First-principles data

* gallium nitride, vacancy-mediated magnesium diffusion on the gallium sublattice, wurtzite, q = -4: RPA+ on r2SCAN's orbitals (remark: The guest and the vacancy have formal charges of one sign, so they may repel, and be kept together only by the definition; this method missed its lab check) migration energy barrier Em within the (0 0 1) plane 2.24 eV